DFT results

According to HSE, monoclinic ordered WS1.5Se0.5 (P2/m) has a calculated direct band gap of 1.872 eV. According to GLLB-SC, an isolated sheet of Zn2PI (bilayer, 180° twist, I on top of I) has a calculated direct band gap of 1.617 eV. Experimentally, InAs (zinc blende, F-43m) at ambient pressure has a band gap of 0.36 eV. At the HSE level, zinc-blende InAs (F-43m) (at a pressure of 1.5 GPa) shows a calculated direct band gap of 0.370 eV. Measurements on ZnSe (P63mc) find a band gap of 2.83 eV (wurtzite, 300 K). At the HSE06+D3(BJ) level, wurtzite ZnSe shows a calculated direct band gap of 2.491 eV. Measurements on unstrained AlSb (zincblende, F-43m) find a smallest direct gap of 2.3 eV (295 K, critical point E0, electroreflectance). According to revPBE+D3(BJ), wurtzite AlSb (under uniaxial strain of -2.25% in the [0001] direction, other dimensions fixed) has a calculated direct band gap of 1.010 eV. In the lab, unstrained InP (zincblende, F-43m) shows a band gap of 1.42 eV (direct). According to LDA (VWN), cubic InP (F-43m) (-0.75% [001] uniaxial strain) has a calculated direct band gap of 0.409 eV. At the HSE level, a (11-20)-oriented surface of rhombohedral Al3GaInAs5 (R3m) (film thickness 4.1 Å) shows a calculated direct band gap of 2.615 eV. When SiC (3C, F-43m) is measured, the smallest direct gap is 6.0 eV (298 K). According to LDA (VWN), 15R-SiC (R3m) has a calculated direct band gap of 3.203 eV. At the HSE06@PBE level, monoclinic ordered Ga0.5Al0.5N (Cm) (+1% isotropic strain within the (010) plane) shows a calculated direct band gap of 3.936 eV. At the r²SCAN level, tetragonal Zn2MgS3 (I-4m2) shows a calculated direct band gap of 3.116 eV. At the HSE06@PBE level, a (001)-oriented surface of monoclinic ordered Ge0.5Si0.5O2 (C2) (film thickness 6.3 Å) shows a calculated direct band gap of 4.755 eV. At the GGA-PBEsol level, tetragonal TiZrMg2O6 (P4mm) shows a calculated direct band gap of 3.099 eV. Experiment gives unstrained AlP (F-43m) a smallest direct gap of 3.62 eV. According to HSE, zinc-blende AlP (F-43m) (+2.4% shear strain between [110] and [001]) has a calculated direct band gap of 4.063 eV. According to DFT-LDA, tetragonal GaYN2 (P-4m2) has a calculated direct band gap of 1.662 eV. At the HSE06@PBE level, orthorhombic ZnCd2SeTe2 (Imm2) ((100) in-plane biaxial strain of +3%, no out-of-plane cell relaxation) shows a calculated direct band gap of 0.977 eV. In the lab, unstrained SnO2 (rutile, P42/mnm) shows a band gap of 3.62 eV (298 K). At the HSE06@PBE level, cassiterite (SnO2) (+4.5% isotropic strain within the (001) plane) shows a calculated direct band gap of 2.323 eV.